Calculated properties

Within PET-MAD-S 1.6+D3(BJ) (machine-learned potential), CI₄ (Fdd2) is found to have a conventional cell volume (40 atoms) of 1511 Å³.
Within LDA, Ca₂Y₂Au₃ (R3̄m) is found to have a conventional cell volume (hexagonal axes, 21 atoms) of 504.7 Å³.
Within r²SCAN, Ba₂LaInO₅ (P4̄2m) is found to have a conventional cell volume (Z = 1) of 171.8 Å³.
Within SOGGA, Hg₃NI₃ (Pm) is found to have a conventional cell volume of 208.4 Å³, a number of atoms in the cell of 7 and a volume per atom of 29.77 Å³.
SiO₂ (C2/m) was studied in r2SCAN+rVV10, where its conventional cell volume equals 631.1 Å³, its number of atoms in the cell equals 36 and its volume per atom equals 17.53 Å³.
Within MACE-MPA-0 (machine-learned potential), Pd2Au3In3 (P-62m) is found to have a conventional cell volume of 154.5 Å³ and a number of formula units Z of 1.
Within r²SCAN, SrSc₂IrO₆ (Pc) is found to have a conventional cell volume of 960.8 Å³ and a number of atoms in the cell of 80.
ScZrP₂ (P4/mmm) was studied in r²SCAN, where its conventional cell volume equals 74.41 Å³, its number of atoms in the cell equals 4 and its volume per atom equals 18.60 Å³.
Within r2SCAN0, antifluorite Mg₂Ge is found to have a conventional cell volume (Z = 4) of 256.0 Å³.
4H-Ag (P6₃/mmc) was studied in RPBE, where its conventional cell volume equals 74.78 Å³ and its number of atoms in the cell equals 4.
Within r²SCAN, ZrNbAlC (P6₃mc) is found to have a conventional cell volume of 126.6 Å³ and a number of formula units Z of 2.
Within PET-OMat-S (machine-learned potential), Cu₂HgSnSeTe₃ (Ama2) is found to have a conventional cell volume of 950.5 Å³ and a number of formula units Z of 4.